| Crystal | Method | Calculated least direct gap [eV] |
|---|---|---|
| PbFCl-type barium fluoride iodide | hybrid DFT (HSE06) | 4.99 |